First-principles data

IrAs3 (space group Im-3, No. 204), point defect H_i
functional: r2SCAN with HSE06 band edges
acceptor ionization energy (-1/0): 0.66 eV
Ec − ε(-1/0): 0.10 eV

ZrSnSb (space group P4/nmm, No. 129)
functional: DFT-r2SCAN
elastic stiffness C11: 166 GPa
elastic stiffness C12: 71.4 GPa
elastic stiffness C13: 46.4 GPa
elastic stiffness C33: 181 GPa
elastic stiffness C44: 43.6 GPa
elastic stiffness C66: 96.4 GPa

BaAl2AgSi (space group I4mm, No. 107)
functional: PET-OMAD-S (machine-learned potential)
lowest ω_opt(Γ) (< 0 if imaginary): 103.7 cm⁻¹

Sc2Pt5Al (space group Pbam)
functional: DFT-r2SCAN
worst-axis ρ0λ: 22.7 ×10⁻¹⁶ Ω m²

Pb3O4 (space group Pbam, No. 55)
functional: DFT-r2SCAN
mean onsite force constant of the lead atoms: 179 N/m
mean onsite force constant of the oxygen atoms: 124 N/m

A-type La2O3, Ge_La-Ge_La complex
functional: DFT-HSE06
complex binding energy (EF = Ev + Eg/2, positive = bound): -0.13 eV
complex binding energy (neutral defects, positive = bound): 1.97 eV

MgTaTeO6 (space group P-31c, No. 163)
functional: DFT-r2SCAN
partial DOS of Ta 5d states at EF per eV and Ta atom: 0.10
partial DOS of Te 5s states at EF per eV and Te atom: 0.17
partial DOS of Te 5p states at EF per eV and Te atom: 0.001
partial DOS of O 2p states at EF per eV and O atom: 0.051

Rb2PaF7 (space group C2/c, No. 15), mobile holes (h⁺)
functional: HSE06+SOC
remark: The holes are so heavy that they may hop rather than move in bands, which the calculation assumes
Seebeck coefficient at 600 K and a carrier concentration of 1e+18 cm⁻³: 786 uV/K
Seebeck coefficient at 600 K and a carrier concentration of 1e+19 cm⁻³: 587 uV/K
Seebeck coefficient at 600 K and a carrier concentration of 1e+20 cm⁻³: 389 uV/K
Seebeck coefficient at 600 K and a carrier concentration of 1e+21 cm⁻³: 188 uV/K

Sr3Pd4As4 (space group Pmmm, No. 47)
functional: DFT-r2SCAN
V/N: 21.7 Å3/atom

MgHg4S5 (space group I-4m2, No. 119)
functional: r2SCAN+rVV10
lowest optical phonon frequency at Γ: 15 cm⁻¹
highest zone-centre phonon wavenumber with the longitudinal-optical (LO) correction: 368 cm⁻¹
average frequency ω_avg of the polar lattice vibrations: 118 cm⁻¹

SmZn3P3 (space group P63/mmc, No. 194)
functional: DFT-r2SCAN
remark: 4f levels left out
formation energy relative to the convex hull: 0.0 meV atom⁻¹
crystallographic density Dx: 5.29 g/cc

TiVW (space group Imma, No. 74)
functional: DFT-r2SCAN
width of the energy range where the principal components of Re ε differ in sign: 0.00 eV
mean ε2 over 800–2500 nm (interband only, no Drude term): 46

sulvanite-type Cu3TaTe4
functional: r2SCAN+rVV10 and r2SCAN
most intense Raman peak: 181 cm⁻¹
area percentage of the strongest Raman peak: 60
absolute Raman scattering efficiency of the strongest line: 8900 ×10⁻⁹ per cm per sr
sum of the scattering efficiencies of all Raman lines: 15000 ×10⁻⁹ per cm per sr
average electronic permittivity εel: 8.85

Sr2MgPtO6 (space group R-3)
functional: DFT-r2SCAN
plasma energy: 1.79 eV
rms band velocity at the Fermi level: 2.13 ×10⁵ m/s
electrical resistivity times electron MFP: 35.3 ×10⁻¹⁶ Ω m²
smallest principal plasma frequency: 1.75 eV
highest plasma frequency ωp in any direction: 1.88 eV
figure of merit ρλ along the optimal transport axis: 32.0 ×10⁻¹⁶ Ω m²

chalcopyrite BeSiAs2 (space group I-42d)
functional: DFT-HSE06
calculated E_gap: 1.66 eV

γ-Mg17Al12
functional: DFT-r2SCAN
imaginary part of the interband dielectric function at 0.5 eV: 193
imaginary part of the interband dielectric function at 0.75 eV: 97
imaginary part of the interband dielectric function at 1 eV: 89
imaginary part of the interband dielectric function at 1.25 eV: 76
imaginary part of the interband dielectric function at 1.5 eV: 59
imaginary part of the interband dielectric function at 2 eV: 25

TlScSe2 (space group R-3m, No. 166), n-type carriers
functional: HSE06+SOC
maximum power factor divided by relaxation time at room temperature: 14 ×10¹⁰ W/(m K² s)
maximum power factor divided by relaxation time at 600 K: 37 ×10¹⁰ W/(m K² s)
maximum power factor divided by relaxation time at 900 K: 64 ×10¹⁰ W/(m K² s)

C9H10HoNO9 (space group P-1, No. 2)
functional: r2SCAN+rVV10
monolayer thickness excluding van der Waals radii: 14.72 Å
bulk interlayer spacing: 9.73 Å
minimum interlayer atom–atom distance: 1.76 Å

CoIr3Ge2 (space group P-6m2, No. 187), pressure: 6 GPa
functional: DFT-r2SCAN
mean density of states in a window of roughly ±0.2 eV centred on EF: 0.567 states/eV per atom

Ba2AgCuBi2 (space group P-6m2)
functional: MS2
mean density of states in a window of roughly ±0.2 eV centred on EF: 0.089 states/eV per atom

K2Na4PI3 (01-13) surface (space group P-3m1, No. 164)
functional: DFT-r2SCAN
specific surface energy: 0.20 J/m2

BaSc2F8 (space group C2, No. 5)
functional: DFT-r2SCAN
clamped-ion dielectric permittivity ε(∞): 2.33
ionic permittivity: 7.71
optical index n: 1.53
optical birefringence: 0.026
reflectance in the transparent region below the gap: 0.043
electronic polarizability: 12.0 Å³ per formula unit

ZrSn2O6 (space group Cmmm, No. 65)
functional: DFT-r2SCAN
energy above the lowest-energy combination of other phases: 28 meV atom⁻¹

FeBO3(10-11) on top of BeF2(10-10)
functional: r2SCAN+rVV10 with HSE06 band edges
valence band offset of FeBO3 with respect to BeF2: 3.21 eV
conduction band offset of FeBO3 with respect to BeF2: -4.13 eV